At the HSE06 level, LiSi3CN3 (Cmc2_1, no. 36) shows a volume of the unit cell of 308.5 Å³ and a number of formula units Z of 4. According to PET-OMat-S+D3(BJ) (machine-learned potential), Na3Cl2Br (Immm) has a volume of the unit cell (12 atoms) of 276.0 Å³. At the r2SCAN-L level, Au2SbCuIn2 (P-4m2, no. 115) shows a volume of the unit cell (Z = 1) of 138.1 Å³ and a volume per atom of 23.02 Å³. At the r2SCAN+U level, Li3NiCoMnO6 (C2, no. 5) shows a volume of the unit cell of 201.1 Å³ and a number of formula units Z of 2. At the PBEsol level, Mg4TiAg5 (P4/mmm, no. 123) shows a volume of the unit cell (10 atoms) of 174.4 Å³ and a volume per atom of 17.44 Å³. According to r2SCAN, Li3MgHg4 (Im-3m, no. 229) has a volume of the unit cell of 298.6 Å³ and a number of formula units Z of 2. At the r2SCAN level, Cs2BaF4 (Pbam, no. 55) shows a volume of the unit cell (14 atoms) of 359.7 Å³. According to r2SCAN, Sr3Ni2In3 (C2/m) has a volume of the unit cell of 434.4 Å³, a number of atoms in the cell of 16 and a volume per atom of 27.15 Å³.